Computed values

Na₄Li₂GeSbS₂ (Pm) by vdW-DF3-opt2 -> unit-cell volume (10 atoms) 218.8 Å³
Rb₃Ag₃P₂ (R3̄m) by hybrid DFT (HSE06) -> volume of the conventional unit cell (hexagonal axes) 709.4 Å³, number of formula units Z 3
AgInSb₂ (C2/m) by AM05 -> volume of the unit cell (8 atoms) 197.4 Å³, volume per atom 24.68 Å³
Ta₄CuP (P4/mcc) by DFT (r2SCAN) -> conventional cell volume (12 atoms) 187.4 Å³
Y₃Pd₂Zn (P3̄m1) by PET-MAD-S 1.6 (machine-learned potential) -> unit-cell volume (12 atoms) 260.1 Å³
Ca₇GeN₆ (Pbcn) by DFT (r2SCAN) -> cell volume V 871.9 Å³, number of atoms in the cell 56
MgSnO2 (Imma) by PBE+D3(BJ) -> cell volume V (Z = 4) 262.4 Å³
Ti₄Fe₅Sb₄ (P4̄3m) by DFT (r2SCAN) -> volume of the conventional unit cell (Z = 1) 215.7 Å³
SrZrSbAsO₈ (Cm) by SevenNet-0 (machine-learned potential) -> cell volume (24 atoms) 395.4 Å³
corundum-type gallium sesquioxide by r2SCAN+rVV10 -> volume of the unit cell (hexagonal axes, Z = 6) 287.3 Å³
TaMoS₂Se₂ (P3m1) by rev-vdW-DF2 -> cell volume V (Z = 2) 240.9 Å³, volume per atom 20.07 Å³
CsKPb2O3 (C2) by DFT (LDA) -> unit cell volume 633.2 Å³, number of formula units Z 4
AlAg₃Cu₄ (Pmm2) by PET-OMat-S (machine-learned potential) -> unit cell volume 115.5 Å³, number of atoms in the cell 8, volume per atom 14.44 Å³
LiIrBi₂O₆ (R3) by DFT (PBEsol) -> cell volume V (hexagonal axes) 374.9 Å³, number of atoms in the cell 30
Si₂NbTa₂C₅ (Imm2) by DFT (PBE) -> volume of the conventional unit cell (20 atoms) 206.2 Å³
Ag2In2Te3Se (C2) by hybrid DFT (HSE06) -> conventional cell volume 522.5 Å³, number of formula units Z 2
Hf₂ZnC (R3̄m) by r2SCAN+D3(BJ) -> cell volume V (hexagonal axes) 189.3 Å³, number of formula units Z 3, volume per atom 15.77 Å³
LaNiCuSn₂ (P4/nmm) by DFT (r2SCAN) -> cell volume V 209.8 Å³, number of atoms in the cell 10
Rb₃GaO₃ (C2/m) by DFT (PBE) -> unit cell volume 591.9 Å³, number of formula units Z 4
HfNb₂C₂ (Immm) by DFT (r2SCAN) -> unit cell volume (Z = 2) 138.9 Å³
alpha-quartz silicon(IV) oxide by DFT (PBE) -> unit cell volume 114.8 Å³, number of formula units Z 3
KMnAs₄ (C2) by DFT (r2SCAN) -> cell volume (Z = 2) 349.4 Å³
Tl₆SeI₄ (thallium selenide iodide) (P4/mnc) by optB88-vdW -> unit cell volume (22 atoms) 839.3 Å³, volume per atom 38.15 Å³
Mg₂SSe (P4̄m2) by DFT (PBEsol) -> volume of the conventional unit cell 97.14 Å³, number of atoms in the cell 4
Al₂HfO₄Cl₂ (I4/mmm) by DFT (r2SCAN) -> conventional cell volume 279.9 Å³, number of atoms in the cell 18
Mg₂BN₂F (P6̄m2) by r2SCAN+rVV10 -> conventional cell volume (6 atoms) 77.70 Å³, volume per atom 12.95 Å³
Mn₂BO₄ (P2₁/c) by PBE+U -> conventional cell volume (Z = 4) 301.0 Å³, volume per atom 10.75 Å³
Zn₃SeTe₂ (Cc) by SevenNet-0+D3(BJ) (machine-learned potential) -> volume of the unit cell (Z = 4) 631.1 Å³
CaSb (P6₃/mmc) by LAK (remark: doubtful: the k-mesh, or the interpolation on it, may be too coarse) -> unit cell volume 135.6 Å³, number of formula units Z 2
K₂RbAg₃O₆ (P2/m) by DFT (PBEsol) -> conventional cell volume (12 atoms) 193.1 Å³
ScInSe₂ (R3̄m) by r2SCAN+rVV10 -> unit-cell volume (hexagonal axes, 12 atoms) 300.7 Å³
HfZrRu2 (Fm-3m) by DFT (r2SCAN) -> cell volume V 273.3 Å³, number of formula units Z 4